Calculated properties

r2SCAN+rVV10 run on Ta₂PtSe₄S₂ (C2/m) finished: magnitude of e²qQ/h at the S site = 11.4 MHz, highest pure quadrupole resonance frequency of sulfur = 5.73 MHz
r2SCAN+rVV10 run on Ta₂VS₆ (C2/m) finished: magnitude of e²qQ/h at the V site = 3.37 MHz, highest pure quadrupole resonance frequency of vanadium = 0.721 MHz
DFT-r2SCAN run on ZrOF2 (Pnna) finished: magnitude of e²qQ/h at the O site = 0.743 MHz, highest pure quadrupole resonance frequency of oxygen = 0.202 MHz, zz component of the F electric-field-gradient tensor in its principal axis system = 4.04 ×10²¹ V/m², η_Q(F) = 0.43
r2SCAN+rVV10 run on RbCu₂I₃ (Pnma) finished: magnitude of e²qQ/h at the Cu site = 8.82 MHz, highest pure quadrupole resonance frequency of copper = 4.80 MHz
DFT-r2SCAN run on CaNi₂Al₉ (I4₁/amd) finished: magnitude of e²qQ/h at the Ni site = 2.41 MHz, highest pure quadrupole resonance frequency of nickel = 1.21 MHz
DFT-r2SCAN run on RbLiSeO₃·2H₂O (P1) finished: magnitude of e²qQ/h at the Li site = 0.077 MHz, highest pure quadrupole resonance frequency of lithium = 0.041 MHz, zz component of the Se electric-field-gradient tensor in its principal axis system = -34.2 ×10²¹ V/m², η_Q(Se) = 0.02
DFT-r2SCAN run on wolframite-type ScNbO₄ (P2/c) finished: magnitude of e²qQ/h at the Nb site = 53.3 MHz, highest pure quadrupole resonance frequency of niobium = 8.74 MHz
DFT-r2SCAN run on CoGeTe (Pbca) finished: magnitude of e²qQ/h at the Ge site = 97.7 MHz, highest pure quadrupole resonance frequency of germanium = 16.2 MHz, zz component of the Te electric-field-gradient tensor in its principal axis system = 8.74 ×10²¹ V/m², η_Q(Te) = 0.85
DFT-r2SCAN run on MgPd6Al8 (R-3) finished: magnitude of e²qQ/h at the Pd site = 51.5 MHz, highest pure quadrupole resonance frequency of palladium = 15.4 MHz
DFT-r2SCAN run on Sc₂ZnAl₂ (P4/mbm) finished: magnitude of e²qQ/h at the Zn site = 0.151 MHz, highest pure quadrupole resonance frequency of zinc = 0.045 MHz, zz component of the Al electric-field-gradient tensor in its principal axis system = -2.54 ×10²¹ V/m², η_Q(Al) = 0.47, magnitude of e²qQ/h at the Al site = 9.01 MHz, highest pure quadrupole resonance frequency of aluminum = 2.60 MHz
r2SCAN+rVV10 run on CsCuCrTe₂Se (P2₁/m) finished: magnitude of e²qQ/h at the Cu site = 17.6 MHz, highest pure quadrupole resonance frequency of copper = 9.25 MHz, zz component of the Cr electric-field-gradient tensor in its principal axis system = 1.07 ×10²¹ V/m², η_Q(Cr) = 0.31, magnitude of e²qQ/h at the Cr site = 3.88 MHz, highest pure quadrupole resonance frequency of chromium = 1.97 MHz
DFT-r2SCAN run on CaScPt₂Zn (I4̄m2) finished: magnitude of e²qQ/h at the Sc site = 6.52 MHz, highest pure quadrupole resonance frequency of scandium = 1.40 MHz, zz component of the Zn electric-field-gradient tensor in its principal axis system = 0.12 ×10²¹ V/m², η_Q(Zn) = 0.00, magnitude of e²qQ/h at the Zn site = 0.343 MHz, highest pure quadrupole resonance frequency of zinc = 0.103 MHz
r2SCAN+rVV10 run on Ba₂IrBiN (P4/mmm) finished: magnitude of e²qQ/h at the Bi site = 959 MHz, highest pure quadrupole resonance frequency of bismuth = 160 MHz, zz component of the N electric-field-gradient tensor in its principal axis system = -6.27 ×10²¹ V/m², η_Q(N) = 0.00, magnitude of e²qQ/h at the N site = 3.10 MHz, highest pure quadrupole resonance frequency of nitrogen = 2.32 MHz
DFT-r2SCAN run on Ba₂Ir₄Sn₃Sb (P4̄m2) finished: magnitude of e²qQ/h at the Sb site = 172 MHz, highest pure quadrupole resonance frequency of antimony = 51.5 MHz
r2SCAN+rVV10 run on Cu₂InGaTe₄ (I4̄2m) finished: magnitude of e²qQ/h at the In site = 15.7 MHz, highest pure quadrupole resonance frequency of indium = 2.62 MHz, zz component of the Ga electric-field-gradient tensor in its principal axis system = -0.82 ×10²¹ V/m², η_Q(Ga) = 0.00, magnitude of e²qQ/h at the Ga site = 3.41 MHz, highest pure quadrupole resonance frequency of gallium = 1.70 MHz
DFT-r2SCAN run on La₂Pd₂Pt₄Si (I4/mmm) finished: magnitude of e²qQ/h at the Pd site = 107 MHz, highest pure quadrupole resonance frequency of palladium = 32.0 MHz, zz component of the Si electric-field-gradient tensor in its principal axis system = 1.78 ×10²¹ V/m², η_Q(Si) = 0.00
DFT-r2SCAN run on Ti₅CuZn₂ (I4/mmm) finished: magnitude of e²qQ/h at the Zn site = 13.3 MHz, highest pure quadrupole resonance frequency of zinc = 4.00 MHz
DFT-r2SCAN run on SrNiZn₂Ga (Imm2) finished: magnitude of e²qQ/h at the Ni site = 4.11 MHz, highest pure quadrupole resonance frequency of nickel = 2.31 MHz, zz component of the Ga electric-field-gradient tensor in its principal axis system = 3.95 ×10²¹ V/m², η_Q(Ga) = 0.43, magnitude of e²qQ/h at the Ga site = 16.4 MHz, highest pure quadrupole resonance frequency of gallium = 8.42 MHz
DFT-r2SCAN run on SrCaAu₄In₂ (R3̄m) finished: magnitude of e²qQ/h at the Ca site = 0.751 MHz, highest pure quadrupole resonance frequency of calcium = 0.161 MHz, zz component of the In electric-field-gradient tensor in its principal axis system = 14.3 ×10²¹ V/m², η_Q(In) = 0.00, magnitude of e²qQ/h at the In site = 267 MHz, highest pure quadrupole resonance frequency of indium = 44.4 MHz
r2SCAN+U run on NiAlF5 (Immm) finished: magnitude of e²qQ/h at the Al site = 1.91 MHz, highest pure quadrupole resonance frequency of aluminum = 0.509 MHz
DFT-r2SCAN run on ScNbSi (I4/mmm) finished: magnitude of e²qQ/h at the Nb site = 21.6 MHz, highest pure quadrupole resonance frequency of niobium = 3.56 MHz, zz component of the Si electric-field-gradient tensor in its principal axis system = -1.21 ×10²¹ V/m², η_Q(Si) = 0.00
r2SCAN+rVV10 run on RbAg₂BiCl₆ (R3) finished: magnitude of e²qQ/h at the Bi site = 42.0 MHz, highest pure quadrupole resonance frequency of bismuth = 7.00 MHz
r2SCAN+rVV10 run on Ca₂AlO₃Cl (P4/nmm) finished: magnitude of e²qQ/h at the Cl site = 0.671 MHz, highest pure quadrupole resonance frequency of chlorine = 0.335 MHz
DFT-r2SCAN run on La₂RuAu (P2/m) finished: magnitude of e²qQ/h at the Ru site = 135 MHz, highest pure quadrupole resonance frequency of ruthenium = 40.3 MHz